First-principles data

| Compound | Symmetry | Method | Result |
|---|---|---|---|
| CoLiP | P4/nmm, #129 | DFT-PBE | cell volume (6 atoms) 78.84 Å³ |
| K2PbSnGeTe4 | Cm | DFT (r2SCAN) | cell volume 630.2 Å³; number of atoms in the cell 18; volume per atom 35.01 Å³ |
| GaAlBiYO6 | R3, #146 | DFT-PBEsol | cell volume (hexagonal axes, 30 atoms) 329.8 Å³ |
| RbNiWCl6 | P312 | r²SCAN+U+rVV10 | cell volume 251.7 Å³; number of formula units Z 1 |
| Nb2WMo3 | Cmm2 | PET-OMat-S (machine-learned potential) | cell volume 199.5 Å³; number of formula units Z 2 |
| PbIrV | F-43m, #216 | rSCAN | cell volume (12 atoms) 232.8 Å³ |
| ScHfZr2 | Cmmm | DFT-PBEsol | cell volume 177.0 Å³; number of formula units Z 2 |
| MoSiC2 | P3m1 | DFT (r2SCAN) | cell volume (8 atoms) 91.81 Å³; volume per atom 11.48 Å³ |
| Fe21Lu2B6 | Fm-3m, #225 | DFT-PBE | cell volume (116 atoms) 1259 Å³; volume per atom 10.85 Å³ |
| Sr3VSb3 | Cmce | hybrid DFT (HSE06) | cell volume 1947 Å³; number of atoms in the cell 56 |
| MgKP | P4/nmm, #129 | LAK | cell volume (Z = 2) 147.8 Å³ |
| LuScS2 | P63/mmc | DFT (r2SCAN) | cell volume (8 atoms) 149.9 Å³ |